| Crystal | Space group | Method | Remark | Result |
|---|---|---|---|---|
| trigonal Ga6N5 | #156 | r2SCAN meta-GGA | - | cell volume per atom 12 Å^3/atom |
| orthorhombic C | #69 | r2SCAN+rVV10 | elastically unstable | elastic stiffness constant C44 -3.2 GPa; elastic stiffness constant C55 8.8 GPa; elastic stiffness constant C66 454 GPa |